Calculated properties

TM predicts that Sc3Ni2Ga (P4/mmm, no. 123) has an electronic DOS in a window of about ±0.4 eV centered on the Fermi energy of 0.661 states/eV per atom.
DFT-PBEsol predicts that SnCd3Se4 (Fmmm, no. 69) has an electronic DOS in a window of about ±0.4 eV centered on the Fermi energy of 0.169 states/eV per atom.
DFT-PBEsol predicts that Co21Ga2B6 (Fm-3m, no. 225) has an electronic DOS in a window of about ±0.4 eV centered on the Fermi energy of 1.173 states/eV per atom, a spin polarisation near the Fermi level of -42.41 % and a largest single-site spin moment (m_max) of 1.613 Bohr magnetons.
HSEsol gives Ti6PtAu (Pm-3, no. 200) an electronic DOS in a window of about ±0.4 eV centered on the Fermi energy of 0.763 states/eV per atom.
DFT-PBEsol gives Ta4MoRuC2N4 (Cm, no. 8) (under biaxial strain of +1.5% in the (001) plane) an electronic DOS in a window of about ±0.4 eV centered on the Fermi energy of 0.447 states/eV per atom, an E(ε) − E(0) of 6.930 meV/atom and a mean in-plane stress (negative in compression) of 6.232 GPa.
DFT (LDA) gives Ni3Pt5Si4 (I-42m, no. 121) (I-42m chemical order, 75% hetero-pairs) an electronic DOS in a window of about ±0.4 eV centered on the Fermi energy of 0.397 states/eV per atom.
BEEF-vdW gives Ga7AlP4Bi4 (R3m, no. 160) an electronic DOS in a window of about ±0.4 eV centered on the Fermi energy of 0.141 states/eV per atom.
DFT-r2SCAN predicts that a neutral Hf vacancy in Hf6C (P-31m, no. 162) (periodic cell with 28 atoms) has an electronic DOS in a window of about ±0.4 eV centered on the Fermi energy of 0.779 states/eV per atom.
rVV10 gives Pt6SnPb (Fm-3m) (1 + 1 superlattice) an electronic DOS in a window of about ±0.4 eV centered on the Fermi energy of 0.348 states/eV per atom.
v2-sregTM gives Sb-site Re in Cu3SbSe4 (I-42m, no. 121) (1 out of 4) an electronic DOS in a window of about ±0.4 eV centered on the Fermi energy of 0.360 states/eV per atom.
AM05 gives LaNi6Cu6 (C2/m, no. 12) an electronic DOS in a window of about ±0.4 eV centered on the Fermi energy of 0.868 states/eV per atom.
rVV10 gives Si-site Sb in Zr5Si3N (P63/mcm, no. 193) (1 out of 12) an electronic DOS in a window of about ±0.4 eV centered on the Fermi energy of 0.435 states/eV per atom.
SCAN gives a neutral Sc vacancy in Sc3Ir2In3 (P-62m, no. 189) (periodic cell with 24 atoms) an electronic DOS in a window of about ±0.4 eV centered on the Fermi energy of 0.648 states/eV per atom.
DFT-HSE06 gives a neutral V vacancy in HfV2P (Cmcm) (24-atom cell) an electronic DOS in a window of about ±0.4 eV centered on the Fermi energy of 0.457 states/eV per atom.
DFT-r2SCAN gives Ta-site Pd (site 2 of 2) in 6R-tantalum(IV) selenide (1 out of 8) an electronic DOS in a window of about ±0.4 eV centered on the Fermi energy of 0.334 states/eV per atom.
DFT-PBEsol predicts that neutral interstitial Ca in Ca2Au4InAl3 (P-4m2, no. 115) (periodic cell with 30 atoms) has an electronic DOS in a window of about ±0.4 eV centered on the Fermi energy of 0.419 states/eV per atom.
r2SCAN+D3(BJ) predicts that a neutral Y vacancy in Y6ZrO12 (R-3, no. 148) (periodic cell with 38 atoms) has an electronic DOS in a window of about ±0.4 eV centered on the Fermi energy of 0.669 states/eV per atom.
optB86b-vdW gives PuRu2Si2 (Fmmm, no. 69) (under biaxial strain of +3.6% in the (001) plane) (remark: not the ground state) an electronic DOS in a window of about ±0.4 eV centered on the Fermi energy of 1.660 states/eV per atom and a largest single-site spin moment (m_max) of 4.908 Bohr magnetons.
DFT-PBEsol gives neutral interstitial Bi in Ru2BiO6 (P-31m, no. 162) (periodic cell with 27 atoms) an electronic DOS in a window of about ±0.4 eV centered on the Fermi energy of 0.683 states/eV per atom.
DFT-PBEsol predicts that a neutral Ir-on-Ti antisite in LaTi2Ir2 (I4/mmm) (25-atom cell) has an electronic DOS in a window of about ±0.4 eV centered on the Fermi energy of 0.825 states/eV per atom.
DFT-r2SCAN gives Cr23C6-type Co23B6 an electronic DOS in a window of about ±0.4 eV centered on the Fermi energy of 0.907 states/eV per atom, a spin polarisation near the Fermi level of -61.76 % and a largest single-site spin moment (m_max) of 2.227 Bohr magnetons.
optB86b-vdW+SOC gives HfTiPd6Zn4 (I4/mmm) an electronic DOS in a window of about ±0.4 eV centered on the Fermi energy of 0.536 states/eV per atom.
BLYP gives Ti4Co (I4/m, no. 87) an electronic DOS in a window of about ±0.4 eV centered on the Fermi energy of 1.359 states/eV per atom.
LAK gives CaCu3O4 (Pm-3n, no. 223) an electronic DOS in a window of about ±0.4 eV centered on the Fermi energy of 0.395 states/eV per atom.